DFT-PBE predicts that Ba2CaUO6 (P2_1/c) has a volume of the conventional unit cell (20 atoms) of 334.4 Å³. DFT-PBEsol gives AuAgIn2Sn6 (C2) a volume of the conventional unit cell (20 atoms) of 493.5 Å³.